Task: estimate the DFT-r2SCAN result for the MgLa/Ge (110) interface.
Answer: specific interfacial energy -1.75 J/m^2

Q: What does DFT-r2SCAN give for RhO2 on H-terminated diamond(110)?
A: The specific interfacial energy is 0.92 J/m^2.

Q: What does DFT-r2SCAN give for the Ni₂B/Si (110) interface?
A: The specific interfacial energy is 0.46 J/m^2.

Q: What does DFT-r2SCAN give for CoSi2 on β-Ga2O3(100)?
A: The specific interfacial energy is 1.65 J/m^2.